Simulation summary

LiScNiSn (F-43m) by r²SCAN+rVV10 → density 6.19 g/cm³, energy above competing phases -67 meV/atom, cohesive energy 4.19 eV/atom
cubic CoAcO3 (No. 221), nonmagnetic calculation by DFT (r2SCAN) → density 9.62 g/cm³, cohesive energy 5.86 eV/atom, states at Fermi level 0.128 per eV per atom
cubic LuRuCdH6 (No. 216) by DFT (r2SCAN) → density 8.09 g/cm³, energy above competing phases 19 meV/atom, cohesive energy 3.14 eV/atom, states at Fermi level 0.43 per eV per atom
tetragonal magnesium metaphosphate (MgP2O6) (No. 96) by DFT (r2SCAN) → density 2.44 g/cm³, cohesive energy 5.39 eV/atom [lab value: MgP2O6 (amorphous): density 2.43 g/cm³ (melt-quenched glass)]
vacancy-ordered double perovskite dipotassium hexachloropalladate by r²SCAN+rVV10 → density 2.96 g/cm³, energy above competing phases -117 meV/atom, cohesive energy 3.04 eV/atom
tetragonal ZrPd2Ge2 (No. 139) by DFT (r2SCAN) → density 8.79 g/cm³, cohesive energy 4.91 eV/atom, states at Fermi level 0.481 per eV per atom
La2MoO6 (Ccce) by DFT (PBE) → density 5.67 g/cm³, cohesive energy 6.67 eV/atom
rhombohedral ZrNbFe3Co (No. 160) by DFT (r2SCAN) → density 8.02 g/cm³, energy above competing phases 84 meV/atom, cohesive energy 5.23 eV/atom, states at Fermi level 1.03 per eV per atom
MnFeBO4 (Pnma) by DFT (r2SCAN) → density 4.59 g/cm³, energy above competing phases 27 meV/atom, cohesive energy 5.72 eV/atom, states at Fermi level 0.10 per eV per atom
orthorhombic zinc chromate(VI) (ZnCrO4) (No. 63) by DFT (r2SCAN) → density 4.21 g/cm³, energy above competing phases -51 meV/atom, cohesive energy 4.49 eV/atom
rhombohedral Rh4GeTe7 (No. 146) by optB86b-vdW → density 8.63 g/cm³, states at Fermi level 0.57 per eV per atom
rhombohedral Mn3MoO6 (No. 166) by r²SCAN+U → density 3.75 g/cm³, energy above competing phases 259 meV/atom
Nb2CAs MAX phase by DFT (r2SCAN) → density 7.88 g/cm³, cohesive energy 6.59 eV/atom, states at Fermi level 0.33 per eV per atom [lab value: density 8.05 g/cm³]
monoclinic ferrous molybdate (FeMoO4) (No. 13) by r²SCAN+U → density 5.36 g/cm³, energy above competing phases 5 meV/atom [lab value: FeMoO4 (β (MnMoO4 type, monoclinic), C2/m): density 4.368 g/cm³ (X-ray density)]
ScHBr2 (P63/mmc) by r²SCAN+rVV10 → density 4.43 g/cm³, energy above competing phases -9 meV/atom, cohesive energy 3.91 eV/atom
tetragonal SrPd2As2 (No. 139) by DFT (r2SCAN) → density 7.52 g/cm³, cohesive energy 3.99 eV/atom, states at Fermi level 0.37 per eV per atom
YBiO2Cl2 (P4mm) by r²SCAN+rVV10 → density 6.35 g/cm³, cohesive energy 5.05 eV/atom
tetragonal ordered Ba0.5Sr0.5S2 (No. 125) by r²SCAN+rVV10 → density 3.85 g/cm³, energy above competing phases 51 meV/atom, cohesive energy 4.41 eV/atom
tetragonal Zn3S2F2 (No. 137) by r²SCAN+rVV10 → density 4.52 g/cm³, energy above competing phases 53 meV/atom, cohesive energy 3.48 eV/atom
rhombohedral SrCu4As2 (No. 166) by DFT (r2SCAN) → density 6.93 g/cm³, energy above competing phases 28 meV/atom, cohesive energy 3.71 eV/atom, states at Fermi level 0.21 per eV per atom
CrNbN2 (P-6m2) by DFT (PBE) → density 7.34 g/cm³, energy above competing phases 151 meV/atom, cohesive energy 6.09 eV/atom, states at Fermi level 0.39 per eV per atom
rhombohedral Zn2AlPS2 (No. 160) by DFT (PBE) → density 3.43 g/cm³, energy above competing phases 3 meV/atom, cohesive energy 3.30 eV/atom
trigonal Mg2CdSb2 (No. 164) by r²SCAN+rVV10 → density 5.06 g/cm³, energy above competing phases 66 meV/atom, cohesive energy 2.39 eV/atom, states at Fermi level 0.06 per eV per atom
cubic ScRe2 (No. 227) by DFT (r2SCAN) → density 13.45 g/cm³, energy above competing phases 33 meV/atom, cohesive energy 6.72 eV/atom, states at Fermi level 0.62 per eV per atom